{"compound": "rocksalt AsY", "method": "PBEsol", "cell volume V (Z = 4) [Å³]": 190.0, "volume per atom [Å³]": 23.75}
{"compound": "Al₂CdSeTe₃", "space_group": "No. 1", "method": "SG4", "unit-cell volume (7 atoms) [Å³]": 209.0}
{"compound": "NaP₂S₆Sm", "space_group": "No. 14", "method": "revTPSS", "cell volume V (Z = 4) [Å³]": 890.8, "volume per atom [Å³]": 22.27}
{"compound": "HgO₃Sb", "space_group": "No. 2", "method": "r2SCAN", "cell volume V (10 atoms) [Å³]": 151.2}
{"compound": "Ba₂SiTe₄", "space_group": "No. 11", "method": "GAM", "unit cell volume (Z = 2) [Å³]": 572.8}
{"compound": "B₄La", "space_group": "No. 127", "method": "vdW-DF2", "volume of the unit cell [Å³]": 232.6, "number of formula units Z": 4}
{"compound": "ordered CuIn₀.₅Ga₀.₅Se₂", "space_group": "No. 82", "method": "MACE-MPA-0 (machine-learned potential)", "volume of the conventional unit cell (16 atoms) [Å³]": 384.7}
{"compound": "Ga₃Hf₄Si₅", "space_group": "No. 8", "method": "HSE06", "unit cell volume (24 atoms) [Å³]": 403.9}
{"compound": "Y4NSe2S", "space_group": "P2/m", "method": "r2SCAN", "cell volume V (8 atoms) [Å³]": 166.8}
{"compound": "Ag₂Cu₅", "space_group": "No. 166", "method": "PBEsol", "unit cell volume (hexagonal axes) [Å³]": 273.8, "number of formula units Z": 3}
{"compound": "AgAl₉CuIr", "space_group": "No. 99", "method": "MACE-MPA-0 (machine-learned potential)", "volume of the unit cell (12 atoms) [Å³]": 182.7}
{"compound": "Cu₇Fe", "space_group": "No. 225", "method": "MACE-MPA-0 (machine-learned potential)", "remark": "not the ground state", "unit cell volume [Å³]": 387.9, "number of atoms in the cell": 32}
{"compound": "As₅Ga₂In₃", "space_group": "No. 8", "method": "r2SCAN", "conventional cell volume [Å³]": 524.1, "number of formula units Z": 2, "volume per atom [Å³]": 26.21}
{"compound": "Mg₂Zn", "space_group": "No. 12", "method": "PBEsol", "cell volume [Å³]": 230.9, "number of formula units Z": 4}
{"compound": "Ge₆NbV₂", "space_group": "No. 21", "method": "SevenNet-0 (machine-learned potential)", "conventional cell volume (18 atoms) [Å³]": 280.5}
{"compound": "Cl₆KTeTl", "space_group": "No. 129", "method": "PET-OMat-S (machine-learned potential)", "cell volume [Å³]": 559.8, "number of formula units Z": 2}
{"compound": "N₃TaZr₂", "space_group": "No. 71", "method": "r²SCAN-L", "volume of the conventional unit cell (12 atoms) [Å³]": 139.1}
{"compound": "Ag₄Ga₄Mg₇PbSe₁₆", "space_group": "No. 81", "method": "HSEsol", "unit cell volume (Z = 1) [Å³]": 822.7}
{"compound": "Ge₂PtSe₂Te₂", "space_group": "No. 12", "method": "rVV10", "conventional cell volume (Z = 2) [Å³]": 369.3, "volume per atom [Å³]": 26.38}
{"compound": "CoMgO₂", "space_group": "No. 123", "method": "r²SCAN+U", "unit cell volume [Å³]": 37.92, "number of formula units Z": 1}
{"compound": "Ni₃Rh", "space_group": "No. 59", "method": "r2SCAN", "unit-cell volume [Å³]": 91.95, "number of atoms in the cell": 8}
{"compound": "BaCo₂Si", "space_group": "No. 194", "method": "HSE06", "remark": "doubtful", "volume of the conventional unit cell (Z = 2) [Å³]": 174.9}
{"compound": "antifluorite Mg₂Si", "method": "r2SCAN", "unit-cell volume [Å³]": 254.7, "number of formula units Z": 4}
{"compound": "GdNaO₂", "space_group": "No. 166", "method": "PBEsol", "volume of the conventional unit cell (hexagonal axes, 12 atoms) [Å³]": 170.3}